First-principles data

Q: What does GGA-PBEsol give for Li2GeS3 (Cc)?
A: The unit cell volume is 478.8 Å³ and the number of formula units Z is 4.

Q: What does DFT-LDA give for NbRuIrCo (No. 47)?
A: The unit cell volume (Z = 1) is 53.35 Å³.

Task: estimate the r²SCAN result for Si₃Te₂O₁₂ (No. 148).
Answer: unit cell volume (hexagonal axes) 1350 Å³ and number of atoms in the cell 102

Task: estimate the rev-vdW-DF2 result for Bi₃SbS₂Se₂Te₂ (No. 6).
Answer: unit cell volume 300.3 Å³ and number of atoms in the cell 10

Task: estimate the r2SCAN+U result for langasite Ba₃Fe₃TaSi₂O₁₄.
Answer: unit cell volume (23 atoms) 334.7 Å³

Task: estimate the r²SCAN result for zinc cyanamide (ZnCN₂) (No. 122).
Answer: unit cell volume 418.0 Å³ and number of atoms in the cell 32

Q: What does r²SCAN give for ZrPd₃Au₂ (No. 65)?
A: The unit cell volume (Z = 2) is 198.5 Å³ and the volume per atom is 16.54 Å³.

Task: estimate the DFT-LDA result for MgTe (P4/nmm) (remark: doubtful: it relaxed to a cell whose proportions differ from the given one's by over 8%).
Answer: unit cell volume 113.5 Å³ and number of atoms in the cell 4

Q: What does r²SCAN give for Ga₈P₂As₄BiSb (No. 121)?
A: The unit cell volume is 762.0 Å³, the number of atoms in the cell is 32 and the volume per atom is 23.81 Å³.

Task: estimate the r2SCAN+rVV10 result for SnNbO₃ (No. 160).
Answer: unit cell volume (hexagonal axes, 15 atoms) 202.9 Å³ and volume per atom 13.53 Å³

Task: estimate the HISS+SOC result for Ti3TaNb2GeSi2 (Amm2).
Answer: unit cell volume (18 atoms) 282.4 Å³ and volume per atom 15.69 Å³

Task: estimate the MS2 result for monoclinic copper germanium sulfide.
Answer: unit cell volume 437.5 Å³, number of atoms in the cell 24 and volume per atom 18.23 Å³

Q: What does PET-OMat-S (machine-learned potential) give for Zr₂N (No. 136)?
A: The unit cell volume is 96.99 Å³ and the number of formula units Z is 2.

Q: What does r²SCAN give for Y2S3 (R-3c)?
A: The unit cell volume (hexagonal axes, Z = 6) is 762.0 Å³.

Task: estimate the r2SCAN+rVV10 result for Y2Fe2In (Cmmm).
Answer: unit cell volume (Z = 2) 204.6 Å³ and volume per atom 20.46 Å³

Task: estimate the SevenNet-0 (machine-learned potential) result for CuAgNb2O6 (P21).
Answer: unit cell volume (20 atoms) 241.9 Å³